Computed values

## BeWN2 (R3m)
DFT-r2SCAN results
total magnetic moment: 0.00 μB per formula unit

## Mg3ZrFe8 (R3m)
DFT-r2SCAN results
magnetic moment: 18.04 μB per formula unit